Calculated properties

## SrMgAg2Si2 [P-3m1]
HSE06 hybrid DFT results
B<sub>0</sub>: 64 GPa